We ran r²SCAN with spin–orbit coupling on mobile holes (h⁺) in AgIn3P2Se2 [P-4m2, no. 115] (remark: The undoped crystal's own electrons and holes change the coefficient by 10 μV/K or more up to 10¹⁸ per cm³ at 600 K and up to 10¹⁹ at 900 K, and the second set's often at heavier doping and lower temperature too. Those values, of which some even have their sign reversed, hang on the gap, and on giving electrons and holes the same relaxation time. r2SCAN usually makes a gap too narrow. HSE06 gives these bands a gap of 0.92 eV) and found that its maximum power factor divided by relaxation time at 300 K is 14 ×10¹⁰ W/(m K² s), its maximum power factor divided by relaxation time at 600 K is 36 ×10¹⁰ W/(m K² s) and its maximum power factor divided by relaxation time at 900 K is 52 ×10¹⁰ W/(m K² s).